DFT results

Q: What does VASP (PBEsol with hybrid band edges) give for CuGaSe<sub>2</sub> containing 10^15 Zn atoms/cm³, grown at 370 °C, anion richness 1 (0 = anion-poor, 1 = anion-rich) and copper share 0.9?
A: The decimal logarithm of the hole number density per cubic centimetre is 16.61, the acceptor level measured from the valence-band edge is 0.0408 eV, the compensating charge density (log10 of the value in cm⁻³) is 19.03 and the supersaturation Δμ is -0.847 eV.

Q: What does our DFT code (r2SCAN) give for 550 °C-annealed GaAs with a GaP content of 50% and magnesium doping of 10^18.3 cm⁻³ (growth conditions: 1000 °C, anion share 0.9, 10^−1 bar hydrogen)?
A: The decimal logarithm of the hole number density per cubic centimetre is 18.22, the acceptor level measured from the valence-band edge is 0.0300 eV, the compensating charge density (log10 of the value in cm⁻³) is 16.04, the decimal logarithm of the solubility in atoms per cubic centimetre is 19.39 and the supersaturation Δμ is -0.469 eV.

Q: What does HSE (33% exact exchange) defect energies in mass action give for GaAs with 5% GaP, doped with 10^16.9 cm⁻³ Zn, grown at 700 °C with anion share 0.2 and 10^−2 bar of hydrogen, annealed at 500 °C?
A: The decimal logarithm of the hole number density per cubic centimetre is 16.88 and the supersaturation Δμ is -0.906 eV.

Q: What does HSE (33% exchange) defect energies with mass action give for CdTe doped to 10^18.3 cm⁻³ with lithium and grown at 1000 °C with the anion chemical potential a fraction 0.3 of the way from the anion-poor to the anion-rich limit?
A: The decimal logarithm of the hole number density per cubic centimetre is 17.20, the compensating charge density (log10 of the value in cm⁻³) is 17.94, the decimal logarithm of the solubility in atoms per cubic centimetre is 21.22 and the supersaturation Δμ is -0.619 eV.

Q: What does VASP (PBEsol) give for GaSe doped to 10^17.55 cm⁻³ with phosphorus and grown at 800 °C with the anion chemical potential a fraction 1 of the way from the anion-poor to the anion-rich limit?
A: The decimal logarithm of the hole number density per cubic centimetre is 17.24, the compensating charge density (log10 of the value in cm⁻³) is 16.34 and the supersaturation Δμ is -0.138 eV.

Q: What does our DFT code (r2SCAN) give for GaAs grown in a hydrogen ambient (10^−1 bar, 720 °C, anion share 0) with Zn at a doping level of 10^18.45 cm⁻³ and given a post-growth anneal at 550 °C?
A: The decimal logarithm of the hole number density per cubic centimetre is 18.45 and the supersaturation Δμ is -0.480 eV.

Q: What does VASP (PBEsol) give for 500 °C-annealed MoS<sub>2</sub> with a WS<sub>2</sub> content of 10% and tantalum doping of 10^20.7 cm⁻³ (growth conditions: 1100 °C, anion share 0.75, 10^−2 bar hydrogen) (remark: hydrogen from H2 or its compound with the anion, whichever gives it the lower chemical potential)?
A: The decimal logarithm of the hole number density per cubic centimetre is 20.70, the acceptor level measured from the valence-band edge is 0.0992 eV, the decimal logarithm of the solubility in atoms per cubic centimetre is 21.02 and the supersaturation Δμ is -0.271 eV.

Task: estimate the DFT code (r2SCAN) result for WS<sub>2</sub> doped to 10^20.61 cm⁻³ with niobium and grown at 1100 °C with the anion chemical potential a fraction 0.9 of the way from the anion-poor to the anion-rich limit.
Answer: decimal logarithm of the hole number density per cubic centimetre 20.61 and supersaturation Δμ -0.199 eV

Q: What does VASP (PBEsol) give for InAs, doped with 10^20.37 cm⁻³ Be, grown at 700 °C with anion share 1 and 10^−1 bar of hydrogen, annealed at 400 °C?
A: The decimal logarithm of the hole number density per cubic centimetre is 20.37, the acceptor level measured from the valence-band edge is 0.0147 eV and the supersaturation Δμ is 0.364 eV.

Q: What does VASP (PBEsol with hybrid band edges) give for Al-doped 4H-SiC (10^18.6 cm⁻³) grown at 1800 °C with an anion share of 0.8?
A: The decimal logarithm of the hole number density per cubic centimetre is 16.31, the acceptor level measured from the valence-band edge is 0.354 eV and the supersaturation Δμ is -0.853 eV.

Task: estimate the HSE (25% exact exchange in Si, 33% in Ge) defect energies with mass action result for Si, doped with 10^19.97 cm⁻³ Ga and 10^20.7 cm⁻³ Sn, grown at 1200 °C.
Answer: decimal logarithm of the hole number density per cubic centimetre 19.97, compensating charge density (log10 of the value in cm⁻³) 14.31, decimal logarithm of the solubility in atoms per cubic centimetre 20.07 and supersaturation Δμ 0.0893 eV

Q: What does VASP (PBEsol with hybrid band edges) give for CuI–CuBr alloy (33% CuBr) doped with Li to 10^16.5 cm⁻³ and grown at 350 °C at anion share 0.81?
A: The decimal logarithm of the hole number density per cubic centimetre is 18.67, the acceptor level measured from the valence-band edge is 0.179 eV and the compensating charge density (log10 of the value in cm⁻³) is 18.63.

Q: What does our DFT code (r2SCAN) give for GaSb grown in a hydrogen ambient (10^−1 bar, 700 °C, anion share 1) with Zn at a doping level of 10^20.27 cm⁻³ and given a post-growth anneal at 450 °C?
A: The decimal logarithm of the hole number density per cubic centimetre is 20.27, the compensating charge density (log10 of the value in cm⁻³) is 16.74, the decimal logarithm of the solubility in atoms per cubic centimetre is 20.84 and the supersaturation Δμ is -0.439 eV.

Q: What does VASP (PBEsol with hybrid band edges) give for GaAs, doped with 10^19.22 cm⁻³ Be, grown at 650 °C with anion share 0.57 and 10^−1 bar of hydrogen, annealed at 550 °C?
A: The decimal logarithm of the hole number density per cubic centimetre is 19.22, the acceptor level measured from the valence-band edge is 0.0202 eV, the compensating charge density (log10 of the value in cm⁻³) is 15.62 and the supersaturation Δμ is -0.215 eV.

Q: What does our DFT code (r2SCAN) give for SnSe doped to 10^17 cm⁻³ with thallium and grown at 300 °C with the anion chemical potential a fraction 1 of the way from the anion-poor to the anion-rich limit?
A: The decimal logarithm of the hole number density per cubic centimetre is 19.36, the decimal logarithm of the solubility in atoms per cubic centimetre is 20.35 and the supersaturation Δμ is -0.574 eV.

Q: What does HSE (33% exact exchange) defect energies with PBEsol corrections in mass action give for InAs–GaAs alloy (47% GaAs) doped with Zn to 10^18.6 cm⁻³ and grown at 700 °C at anion share 0.8?
A: The decimal logarithm of the hole number density per cubic centimetre is 18.60.

Q: What does VASP (PBEsol with hybrid band edges) give for ZnTe, doped with 10^17.5 cm⁻³ Li, grown at 600 °C with anion share 1?
A: The decimal logarithm of the hole number density per cubic centimetre is 17.32, the acceptor level measured from the valence-band edge is 0.0447 eV, the decimal logarithm of the solubility in atoms per cubic centimetre is 20.10 and the supersaturation Δμ is -0.407 eV.

Task: estimate the VASP (PBEsol with hybrid band edges) result for SnSe, doped with 10^19.05 cm⁻³ Na, grown at 500 °C with anion share 1.
Answer: decimal logarithm of the hole number density per cubic centimetre 19.25, acceptor level measured from the valence-band edge 0.00163 eV, compensating charge density (log10 of the value in cm⁻³) 14.17 and supersaturation Δμ -0.308 eV

Q: What does VASP (PBEsol) give for Ge, doped with 10^19.95 cm⁻³ Al, grown at 700 °C?
A: The decimal logarithm of the hole number density per cubic centimetre is 19.95, the acceptor level measured from the valence-band edge is 0.00692 eV and the supersaturation Δμ is -0.430 eV.

Q: What does VASP (PBEsol with hybrid band edges) give for GaSb–AlSb alloy (12% AlSb) doped with Zn to 10^19.8 cm⁻³ and grown at 700 °C at anion share 1?
A: The decimal logarithm of the hole number density per cubic centimetre is 19.80, the decimal logarithm of the solubility in atoms per cubic centimetre is 20.48 and the supersaturation Δμ is -0.364 eV.

Q: What does our DFT code (r2SCAN) give for a crystal of CuGaO<sub>2</sub> with magnesium doping of 10^20.5 per cm³, thermally annealed at 450 °C following 1100 °C growth at anion share 0.7 and copper share 1 under hydrogen at 10^−1 bar (remark: hydrogen from H2 or its compound with the anion, whichever gives it the lower chemical potential)?
A: The decimal logarithm of the hole number density per cubic centimetre is 20.23 and the acceptor level measured from the valence-band edge is 0.452 eV.

Q: What does our DFT code (r2SCAN) give for Cu<sub>2</sub>O grown in a hydrogen ambient (10^−2 bar, 700 °C, anion share 0.6) with N at a doping level of 10^19.9 cm⁻³ and given a post-growth anneal at 600 °C (remark: hydrogen from H2 or its compound with the anion, whichever gives it the lower chemical potential)?
A: The decimal logarithm of the hole number density per cubic centimetre is 19.62, the acceptor level measured from the valence-band edge is 0.160 eV, the compensating charge density (log10 of the value in cm⁻³) is 14.84 and the supersaturation Δμ is 0.803 eV.

Task: estimate the VASP (PBEsol with hybrid band edges) result for SnS grown in a hydrogen ambient (10^−4 bar, 500 °C, anion share 1) with Na at a doping level of 10^19.6 cm⁻³ and given a post-growth anneal at 350 °C (remark: hydrogen from H2 or its compound with the anion, whichever gives it the lower chemical potential).
Answer: decimal logarithm of the hole number density per cubic centimetre 19.63, compensating charge density (log10 of the value in cm⁻³) 13.56, decimal logarithm of the solubility in atoms per cubic centimetre 20.23 and supersaturation Δμ -0.228 eV

Task: estimate the VASP (PBEsol) result for MoS<sub>2</sub> doped to 10^20.67 cm⁻³ with tantalum and grown at 1100 °C with the anion chemical potential a fraction 0.85 of the way from the anion-poor to the anion-rich limit.
Answer: decimal logarithm of the hole number density per cubic centimetre 20.67 and supersaturation Δμ -0.252 eV

Task: estimate the VASP (PBEsol with hybrid band edges) result for CuInSe<sub>2</sub> containing 10^18 Cd atoms/cm³, grown at 600 °C, anion richness 0.4 (0 = anion-poor, 1 = anion-rich) and copper share 0.8.
Answer: decimal logarithm of the hole number density per cubic centimetre 4.283, compensating charge density (log10 of the value in cm⁻³) 19.24, decimal logarithm of the solubility in atoms per cubic centimetre 20.98 and supersaturation Δμ -0.554 eV

Task: estimate the DFT code (r2SCAN) result for GaSb doped to 10^18.43 cm⁻³ with cadmium and grown at 700 °C with the anion chemical potential a fraction 0.9 of the way from the anion-poor to the anion-rich limit.
Answer: decimal logarithm of the hole number density per cubic centimetre 18.45, acceptor level measured from the valence-band edge 0.0120 eV, decimal logarithm of the solubility in atoms per cubic centimetre 20.32 and supersaturation Δμ -0.666 eV

Task: estimate the VASP (PBEsol with hybrid band edges) result for InP doped to 10^18 cm⁻³ with magnesium and grown at 1000 °C with the anion chemical potential a fraction 0.25 of the way from the anion-poor to the anion-rich limit.
Answer: decimal logarithm of the hole number density per cubic centimetre 17.85, acceptor level measured from the valence-band edge 0.0331 eV, decimal logarithm of the solubility in atoms per cubic centimetre 20.10 and supersaturation Δμ -0.477 eV

Q: What does VASP (PBEsol) give for GaAs with 10% GaP, doped with 10^15.4 cm⁻³ Be, grown at 800 °C with anion share 0.55?
A: The decimal logarithm of the hole number density per cubic centimetre is 15.99, the compensating charge density (log10 of the value in cm⁻³) is 13.46 and the supersaturation Δμ is -1.59 eV.

Q: What does VASP (PBEsol) give for GaSb doped to 10^19.05 cm⁻³ with zinc and grown at 450 °C with the anion chemical potential a fraction 0.4 of the way from the anion-poor to the anion-rich limit?
A: The decimal logarithm of the hole number density per cubic centimetre is 19.28, the acceptor level measured from the valence-band edge is 0.0105 eV, the compensating charge density (log10 of the value in cm⁻³) is 12.63 and the supersaturation Δμ is -0.556 eV.

Q: What does VASP (PBEsol with hybrid band edges) give for 400 °C-annealed InAs with a GaAs content of 47% and zinc doping of 10^19.3 cm⁻³ (growth conditions: 600 °C, anion share 0.85, 10^−1 bar hydrogen)?
A: The decimal logarithm of the hole number density per cubic centimetre is 19.29, the acceptor level measured from the valence-band edge is 0.0190 eV, the compensating charge density (log10 of the value in cm⁻³) is 17.6, the decimal logarithm of the solubility in atoms per cubic centimetre is 19.61 and the supersaturation Δμ is -0.0899 eV.

Q: What does our DFT code (r2SCAN) give for MoS2 with 30% WS2, doped with 10^20.7 cm⁻³ Nb, grown at 800 °C with anion share 0.75 and 10^−4 bar of hydrogen, annealed at 675 °C (remark: hydrogen from H2 or its compound with the anion, whichever gives it the lower chemical potential)?
A: The decimal logarithm of the hole number density per cubic centimetre is 20.70, the decimal logarithm of the solubility in atoms per cubic centimetre is 20.65 and the supersaturation Δμ is 0.0355 eV.

Task: estimate the DFT code (r2SCAN) result for CdTe–ZnTe alloy (20% ZnTe) doped with As to 10^17.6 cm⁻³ and grown at 520 °C at anion share 0.2.
Answer: decimal logarithm of the hole number density per cubic centimetre 17.50 and supersaturation Δμ -0.545 eV